Computed values

orthorhombic HfTa2C3 (Immm) by r²SCAN => cell volume V (12 atoms) 138.1 Å³
monoclinic GaGeTe (C2/m) by r2SCAN+rVV10 => cell volume (Z = 4) 332.0 Å³
Ag2PdGeO4 (I-4m2) by SevenNet-l3i5 (machine-learned potential) => unit-cell volume (Z = 2) 202.4 Å³
tetragonal HfSe (P4/nmm) by r2SCAN+D4 => unit cell volume (4 atoms) 79.48 Å³
tetragonal HfTiGa4Al6 (I-42m) by GGA-PBEsol => unit-cell volume 408.3 Å³, number of formula units Z 2
CoFeTiO5 (Cm) by PET-OMat-S (machine-learned potential) => conventional cell volume (Z = 4) 354.8 Å³
BaCdSiTe4 (Ama2) by r2SCAN+rVV10 => cell volume (28 atoms) 1000 Å³, volume per atom 35.73 Å³
orthorhombic MgZrCo (Cmcm) by optB88-vdW => cell volume V 220.9 Å³, number of atoms in the cell 12
trigonal Ba3TiO5 (P3_121) by HSE => unit-cell volume 473.3 Å³, number of atoms in the cell 27, volume per atom 17.53 Å³
Cs2CdSn3Se8 (P212121) by LDA => volume of the conventional unit cell (56 atoms) 1720 Å³
monoclinic Sn2TeSe3 (C2/m) by PBE+D3(BJ) => cell volume 646.3 Å³, number of formula units Z 4
tetragonal CuZn2AlSe4 (I-4) by r²SCAN => volume of the unit cell (Z = 2) 354.6 Å³
tetragonal HfSb2 (I4/mcm) by GGA-PBEsol => unit-cell volume (12 atoms) 277.4 Å³, volume per atom 23.12 Å³
trigonal ScAgTe2 (P-3m1) by LDA => cell volume V 96.31 Å³, number of formula units Z 1
La2CuZnSi2 (P-6m2) by r²SCAN => volume of the conventional unit cell 132.5 Å³, number of atoms in the cell 6
tetragonal PtVO4 (I4_1md) by r2SCAN+U => unit cell volume (Z = 4) 248.6 Å³, volume per atom 10.36 Å³